Formula  Method  Conventional cell volume [Å³]  Number of atoms in the cell
β-gallium germanium telluride  r2SCAN+D4  334.2  12